Calculations on Y2RhPd in Pmc21, #26 with r²SCAN yield a ⟨V_Bader⟩(Y) of 15.9 Å3, a ⟨V_Bader⟩(Rh) of 27.8 Å3 and a ⟨V_Bader⟩(Pd) of 27.0 Å3.